Simulation summary

YCoO3 (R-3c) by DFT (LDA) -> cell volume (hexagonal axes, 30 atoms) 290.4 Å³, volume per atom 9.680 Å³
AlGaPBi (Cc) by DFT (LDA) -> cell volume 392.9 Å³, number of atoms in the cell 16, volume per atom 24.56 Å³